GaIn₂Zr (space group I4/mmm)
functional: LDA
cell volume V (8 atoms): 156.6 Å³

MgCd3S2Te2 (space group Pm)
functional: PBEsol
cell volume V: 229.5 Å³
number of formula units Z: 1